Computed values

Ca2NiRh3Sn4 [P-4m2] / r2SCAN meta-GGA / ΔE_hull: 51 meV/atom / cohesive energy E_c: 4.38 eV/atom / total density of states (TDOS) at E_F: 0.68 per eV per atom / band value of the electronic specific heat coefficient: 16.1 mJ/(mol K²) / calculated density: 7.25 g/cm3 / heat of formation with spin-orbit effects included: -0.559 eV/atom
TaNiRhPd [Pmmm] / r2SCAN meta-GGA / ΔE_hull: 38 meV/atom / cohesive energy E_c: 5.99 eV/atom / total density of states (TDOS) at E_F: 0.14 per eV per atom / band value of the electronic specific heat coefficient: 1.32 mJ/(mol K²) / calculated density: 13.38 g/cm3 / heat of formation with spin-orbit effects included: -0.460 eV/atom
VIr₃ [Pm3̄m] / PBEsol+DMFT / electronic specific-heat coefficient γ: 5.552 mJ/(mol K²)
(112̄0)-oriented RuNi₂Cu surface [R3m], 6.4 Å thick film / PBEsol+DMFT / electronic specific-heat coefficient γ: 33.048 mJ/(mol K²)
Mo6GaSb [Pm-3] / PBEsol+DMFT / electronic specific-heat coefficient γ: 10.720 mJ/(mol K²)
LiV₂O₄ [Fd3̄m] / r2SCAN meta-GGA / ΔE_hull: 12 meV/atom / cohesive energy E_c: 5.80 eV/atom / total density of states (TDOS) at E_F: 0.15 per eV per atom / band value of the electronic specific heat coefficient: 2.38 mJ/(mol K²) / calculated density: 4.15 g/cm3; vs experimental value: Sommerfeld coefficient = 420 mJ/(mol K²) (single crystal, approximate, heavy-fermion low-temperature value)
ZrV2Pd8 [C2/m] / r2SCAN meta-GGA / ΔE_hull: 56 meV/atom / cohesive energy E_c: 4.79 eV/atom / total density of states (TDOS) at E_F: 0.70 per eV per atom / band value of the electronic specific heat coefficient: 18.3 mJ/(mol K²) / calculated density: 10.36 g/cm3
Zr₂As₂TeSe [Imm2] / r2SCAN meta-GGA / ΔE_hull: 38 meV/atom / cohesive energy E_c: 4.76 eV/atom / total density of states (TDOS) at E_F: 0.07 per eV per atom / band value of the electronic specific heat coefficient: 0.96 mJ/(mol K²) / calculated density: 6.82 g/cm3 / heat of formation with spin-orbit effects included: -1.110 eV/atom
Ba3ZrP3 [Cmce] / r²SCAN+rVV10 / ΔE_hull: 73 meV/atom / cohesive energy E_c: 4.60 eV/atom / total density of states (TDOS) at E_F: 0.14 per eV per atom / band value of the electronic specific heat coefficient: 2.31 mJ/(mol K²) / calculated density: 4.41 g/cm3
ZrNiAs [Cmcm], +1.6% isotropic strain within the (001) plane / PBEsol+DMFT / electronic specific-heat coefficient γ: 6.618 mJ/(mol K²)
FrAuSn₂ [Cmcm] / r2SCAN meta-GGA / ΔE_hull: 0.0 meV/atom / total density of states (TDOS) at E_F: 0.19 per eV per atom / band value of the electronic specific heat coefficient: 1.76 mJ/(mol K²) / calculated density: 7.97 g/cm3 / heat of formation with spin-orbit effects included: -0.315 eV/atom
SrEuTl₂ [P4/mmm] / r2SCAN meta-GGA / ΔE_hull: 0.0 meV/atom / cohesive energy E_c: 2.56 eV/atom / total density of states (TDOS) at E_F: 0.60 per eV per atom / band value of the electronic specific heat coefficient: 5.64 mJ/(mol K²) / calculated density: 8.33 g/cm3 / heat of formation with spin-orbit effects included: -0.580 eV/atom
Zr₃NiIr₂Al₃ [P6̄2m] / r2SCAN meta-GGA / ΔE_hull: 12 meV/atom / cohesive energy E_c: 6.10 eV/atom / total density of states (TDOS) at E_F: 0.42 per eV per atom / band value of the electronic specific heat coefficient: 8.91 mJ/(mol K²) / calculated density: 8.75 g/cm3 / heat of formation with spin-orbit effects included: -0.905 eV/atom
Y₃MgIn₃Te₈ [R3̄m] / r²SCAN+rVV10 / ΔE_hull: 114 meV/atom / cohesive energy E_c: 3.87 eV/atom / total density of states (TDOS) at E_F: 0.45 per eV per atom / band value of the electronic specific heat coefficient: 15.8 mJ/(mol K²) / calculated density: 5.66 g/cm3 / heat of formation with spin-orbit effects included: -1.005 eV/atom
PtCo₈ [I4/mmm] / PBEsol+DMFT / electronic specific-heat coefficient γ: 143.01 mJ/(mol K²)
CaNb2Rh3 [P4/mmm] / r2SCAN meta-GGA / ΔE_hull: 69 meV/atom / cohesive energy E_c: 5.59 eV/atom / total density of states (TDOS) at E_F: 1.09 per eV per atom / band value of the electronic specific heat coefficient: 15.42 mJ/(mol K²) / calculated density: 8.42 g/cm3
(110)-oriented Ti₃RhZn₂ surface [P4mm], 6.6 Å thick film / PBEsol+DMFT / electronic specific-heat coefficient γ: 31.890 mJ/(mol K²)
BaLaPd₄In₂ [P6̄m2] / r2SCAN meta-GGA / ΔE_hull: 14 meV/atom / cohesive energy E_c: 4.16 eV/atom / total density of states (TDOS) at E_F: 0.44 per eV per atom / band value of the electronic specific heat coefficient: 8.40 mJ/(mol K²) / calculated density: 8.07 g/cm3
AgSbS [Pnma] / r²SCAN+rVV10 / phonon entropy S_ph(50 K): 30.0 J/(mol K) / phonon entropy S_ph(100 K): 59.7 J/(mol K) / phonon entropy S_ph(200 K): 101.4 J/(mol K) / phonon entropy S_ph(298 K): 129.0 J/(mol K) / phonon entropy S_ph(600 K): 179.7 J/(mol K) / phonon entropy S_ph(1000 K): 217.8 J/(mol K)
Pd₈PtAl₂ [C2/m] / r2SCAN meta-GGA / ΔE_hull: 25 meV/atom / cohesive energy E_c: 4.63 eV/atom / total density of states (TDOS) at E_F: 0.58 per eV per atom / band value of the electronic specific heat coefficient: 15.0 mJ/(mol K²) / calculated density: 11.33 g/cm3 / heat of formation with spin-orbit effects included: -0.480 eV/atom
Y₄NCl₆ [Pbam] / r²SCAN+rVV10 / ΔE_hull: 42 meV/atom / cohesive energy E_c: 5.09 eV/atom / total density of states (TDOS) at E_F: 0.25 per eV per atom / band value of the electronic specific heat coefficient: 6.4 mJ/(mol K²) / calculated density: 3.41 g/cm3
PdPtS₂ [I4₁22] / DFT (PBEsol) / coefficient of linear expansion at 300 K averaged over the three principal axes: 3.455 10⁻⁶/K / Grüneisen coefficient at a temperature of 300 K: 0.636 / constant-pressure heat capacity (Cp) at 300 K: 87.00 J/(mol K) / entropy at 298.15 K: 112.44 J/(mol K)
(010)-oriented Ti₂Cu₃Al surface [Cmmm], 19.0 Å thick film / PBEsol+DMFT / electronic specific-heat coefficient γ: 24.960 mJ/(mol K²)
CoRhSb4 [Pc] / PBEsol+DMFT / electronic specific-heat coefficient γ: 1.776 mJ/(mol K²)